* GaGeAt (space group Cmcm, No. 63): r2SCAN+rVV10 Ge quadrupolar coupling magnitude 15.6 MHz, highest-frequency Ge NQR line 2.56 MHz, V_zz(At) -105 ×10²¹ V/m², EFG asymmetry (At) 0.13
* CsKGeS3 (space group C2/m, No. 12): r2SCAN+rVV10 mean atomic volume 30 A^3/atom
* rubidium copper aluminum arsenide Rb2CuAlAs2 (space group Ibam, No. 72): r2SCAN+rVV10 formation energy per atom -0.5 eV/atom
* strontium copper indium sulfide SrCuInS3 (space group P2_1/m, No. 11), Cu vacancy, in the growth regime where the defect forms most readily: r2SCAN with HSE06 band edges (remark: further charges may be stable) ΔE_f(q = -1) with the Fermi energy at the VBM 0.61 eV
* P3121 Te(10-10) on I-42d CdSnAs2(110): r2SCAN+rVV10 with HSE06 band edges VBO (film − the substrate) 0.11 eV, CBO (film − the substrate) 0.33 eV
* CsIn2WF8 (space group P-1): r2SCAN+U shifted to the HSE06 gap theoretical absorption onset relative to the band gap 0.14 eV, E_onset (direct absorption, α = 10/μm) 0.88 eV, 589 nm absorption coefficient due to k-conserving transitions 0.99 per μm, limiting efficiency of a 0.5-micrometre-thick solar cell based on the direct absorption spectrum 19.1 %
* vanadium oxide V9O22 (space group P-1, No. 2): r2SCAN+U formation energy per atom -2.3 eV/atom
* AgAu2AlTe4 (space group I-42m): r2SCAN+rVV10 color coordinate L* 42, a* (CIELAB colour) -3, color parameter b* -20, CIELAB chroma 20
* SrGa2GeN4 (space group Pc): r²SCAN formation energy per atom -0.6 eV/atom
* Sn2(SO4)3 (space group P-1, No. 2), Cl dopant on an O site, site multiplicity 2, Wyckoff letter i, coordinates 0.32, 0.39, 0.86: r2SCAN+rVV10 with HSE06 band edges no-phonon line energy for electron trapping by the defect in charge state 0 2.50 eV, d_FC (electron capture, initial charge state 0) 1.49 eV, avg. phonon energy (e⁻ capture at q = 0) 56 meV, classical barrier for nonradiative electron capture in the 0 charge state 0.17 eV, emission peak energy for radiative electron capture in charge state 0 1.00 eV, photoluminescence linewidth at 300 K for recombination of a conduction-band electron with the defect in charge state 0 0.76 eV
* cubic double perovskite Sr2AlNbO6, Cd dopant on a Nb site, 1/4 substitution: GGA-PBEsol (remark: doubtful: the moment doesn't fit the electron count, so bands are partly filled on this k-mesh) total magnetic moment per cell 1.762 Bohr magnetons, maximum atom-resolved spin moment 0.223 Bohr magnetons
* C19H15N3O2 (space group P-1, No. 2): r2SCAN with spin–orbit coupling hole-band spin splitting 0.00 meV, valence-band linear Rashba/Dresselhaus spin-splitting coefficient 0.00 eV Å, spin-orbit-induced spin splitting in the conduction band 0.00 meV, spin-splitting coefficient α for conduction electrons 0.00 eV Å